formula  symmetry  system  method  remark  result
Co2Ir  P-3m1  -  DFT (r2SCAN)  -  ρ 14.05 g/cm3; E_coh 5.44 eV per atom; N(EF) 0.90 per eV per atom
Ba2LuFeO6  Fm-3m  -  DFT (PBEsol)  not the ground state  volume per atom 13.1 Å³ per atom
TlAlF4  P4/mmm  -  DFT (r2SCAN)  -  bulk modulus B0 69 GPa
Li4MnH6  Im-3m  -  hybrid DFT (HSE06)  -  calculated band gap Eg 2.66 eV
ScAlO3  P21/m  -  DFT (r2SCAN)  -  conduction-band effective mass 3.10 m0
Cs3ClBr2  P-3m1  (10-10) surface, 13.0 Å film  DFT (PBEsol)  -  surface EA 1.68 eV
CaLaPdAu  Amm2  -  OFR2  -  N(E) within ~0.2 eV of EF 0.672 states/eV per atom; average Fermi velocity 4.202 10⁵ m/s
Cu3ZnFe4O12  Im-3  -  r2SCAN+U  -  average QTAIM atomic volume of Cu 8.8 Å³; average QTAIM atomic volume of Zn 10.4 Å³; average QTAIM atomic volume of Fe 7.1 Å³; average QTAIM atomic volume of O 10.8 Å³
Ba₂MgPt₂  Ibam  -  DFT (r2SCAN)  -  DOS(EF) 0.45 per eV per atom
C₃₂H₂₈CaO₁₄PbS₄  C2/m  -  r2SCAN+rVV10  -  number of 6s electrons per lead atom in filled states 2.0; barycentre of the filled part of the Pb 6s band referenced to the valence band edge Ev -5.21 eV; number of 6p electrons per lead atom in filled states 1.0; barycentre of the filled part of the Pb 6p band referenced to the valence band edge Ev -2.90 eV; number of 1s electrons per hydrogen atom in filled states 0.7; barycentre of the filled part of the H 1s band referenced to the valence band edge Ev -5.87 eV
CePmS₃  Pnma  -  DFT (r2SCAN)  -  enthalpy of formation -2.41 eV per atom
TiSiC2  R3m  -  DFT (r2SCAN)  -  lattice parameter a 3.184 Å; c 16.03 Å; ρ 3.540 g/cm3; mean distance to the closest neighbouring atom 1.930 Å
Ca₅LaGa₆  Cmmm  -  DFT (r2SCAN)  -  CIE L* 81; CIELAB a* 3; b* -1; C*ab 3
Fe₂PdPt  Cmmm  -  DFT (r2SCAN)  -  volume-normalised absorption cross-section of a small spherical particle in water over 400–700 nm 14 μm²/μm³; volume-normalised absorption cross-section of a small spherical particle in water over 700–1350 nm 5.4 μm²/μm³
LaZrSbO₆  P312  -  MACE-MPA-0 (machine-learned potential)  -  lowest zone-center optical phonon frequency (negative if imaginary) 92.95 cm⁻¹
ScZr₃N₄  Pm3̄m  -  DFT (r2SCAN)  -  majority-minus-minority spin polarisation of the current 0.00 %; ωp,min over all directions 7.64 eV; ħω_p (largest principal component) 7.64 eV; ρ × λ 8.5 10⁻¹⁶ Ω m²; ρ × λ (best axis) 8.5 10⁻¹⁶ Ω m²; ρλ along the worst axis 8.5 10⁻¹⁶ Ω m²